formula  space group  functional  unit cell volume [Å³]  number of atoms in the cell
TaNbC2  Cm  PET-OMat-S (machine-learned potential)  272.0  24